We ran the study of a defect in HSE06 (with r2SCAN's lattice and size correction) on the S_As defect in Ga2Al7As9 in P63cm, hexagonal and found that its HSE06 donor charge transition level below the conduction band minimum is 0.03 eV and its HSE06 trap depth of the deepest defect level, relative to the nearest band edge is 0.03 eV. We ran the study of a defect in HSE06 (with r2SCAN's lattice and size correction) on the B_Si defect in Ac3Si6N11 in P4bm, tetragonal and found that its HSE06 donor charge transition level below the conduction band minimum is 3.85 eV, its defect acceptor ionization energy E_A − E_V calculated with HSE06 is 0.74 eV and its HSE06 trap depth of the deepest defect level, relative to the nearest band edge is 0.74 eV.